Computed values

Formula & Symmetry & Case & Theory & Remark & Result \\
\hline
Sc$_{6}$Zn$_{23}$Ge & Fm-3m & - & r2SCAN meta-GGA & - & Sc 3d PDOS at E$_{F}$ (states/eV/Sc atom) 0.81; Zn 3d PDOS at E$_{F}$ (states/eV/Zn atom) 0.008; Ge 4s PDOS at E$_{F}$ (states/eV/Ge atom) 0.005; Ge 4p PDOS at E$_{F}$ (states/eV/Ge atom) 0.12 \\
LaGaSnGe & Pmmm & - & r2SCAN meta-GGA & - & La 5d PDOS at E$_{F}$ (states/eV/La atom) 0.33; La 4f PDOS at E$_{F}$ (states/eV/La atom) 0.15; Ga 4s PDOS at E$_{F}$ (states/eV/Ga atom) 0.071; Ga 4p PDOS at E$_{F}$ (states/eV/Ga atom) 0.21; Sn 5s PDOS at E$_{F}$ (states/eV/Sn atom) 0.066; Sn 5p PDOS at E$_{F}$ (states/eV/Sn atom) 0.33 \\
HfTiZn$_{2}$ & P4/mmm & - & r2SCAN meta-GGA & - & volume per atom 17 Å³/atom \\
Ba$_{8}$AgP$_{5}$ & P222$_{1}$ & temperature: 300 & r2SCAN+rVV10 & - & r2SCAN BTE lattice thermal conductivity along c at room temperature 0.98 W m⁻¹ K⁻¹ \\
C$_{7}$H$_{8}$N$_{2}$O$_{3}$S & P-1 & - & r2SCAN+rVV10 & - & effective mass of holes at 3° to the bc-plane normal 4.3 m0; effective mass of holes at 3° to the c-axis 21 m0 \\
Sr$_{3}$B$_{6}$O$_{11}$F$_{2}$ & P2$_{1}$ & fluorine on the oxygen site (FO), 2a site at (0.31, 0.02, 0.69) & r2SCAN with HSE06 band edges & - & (+1/-1) level relative to the valence band maximum 5.02 eV; (+1/-1) level's depth below the conduction band minimum 2.22 eV \\
NaFeV2O7 & C2 & - & r2SCAN+U & - & magnetization M 0.0 μB per atom \\
Rb$_{2}$YNpSe$_{4}$ & P2/m & - & r2SCAN+rVV10 & - & magnetization M 0.5 μB per atom \\
Hg$_{3}$SeS$_{2}$ & Cc & - & r2SCAN+rVV10 & - & calculated band gap including spin-orbit coupling 0.00 eV \\
YHfPt$_{6}$ & P4/mmm & - & r2SCAN meta-GGA & - & C$_{11}$ 303 GPa; C$_{12}$ 170 GPa; C$_{13}$ 169 GPa; C$_{33}$ 300 GPa; C$_{44}$ 113 GPa; C$_{66}$ 117 GPa \\
In2MoO6 & P42/mnm & interstitial Mo & r2SCAN with HSE06 band edges & further charges may be stable & no. of unpaired electrons for defect charge +6 0.00; no. of unpaired electrons for defect charge +5 1 \\
C$_{14}$H$_{11}$ClN$_{2}$OS & P-1 & - & r2SCAN+rVV10 shifted to the HSE06 gap & - & index of refraction at 24° to the a-axis for a wavelength of 589 nm 1.62; RI at 589 nm (vibration direction 31° from b) 2.05; refractive index n for 589 nm light polarised at 58° to the c axis 2.22 \\
P-3m1 Ta2C(0001) on R-3m B6P(0001), fit 2 & - & - & r2SCAN+rVV10 & this method failed a lab check: work of separation & work of separation 5.55 J/m2 \\
HoGaO$_{3}$ & Pnma & - & DFT (PBEsol) & - & calculated density 8.69 g/cm³; signed distance to the hull of all other phases (positive above) 22 meV per atom \\
LaMnCuGe2 & I-4m2 & - & r2SCAN meta-GGA & - & absolute value of the nuclear quadrupole coupling constant of manganese 14.3 MHz; highest ν$_{NQR}$(Mn) 4.30 MHz; principal EFG component V$_{zz}$ at the Cu site 0.03 ×10²¹ V/m²; principal EFG component V$_{zz}$ at the Ge site 9.61 ×10²¹ V/m²; η$_{Q}$(Ge) 0.77; absolute value of the nuclear quadrupole coupling constant of germanium 45.5 MHz \\
Ti$_{5}$HgB$_{8}$ & Pmmm & - & r2SCAN meta-GGA & - & volume per atom 10 Å³/atom \\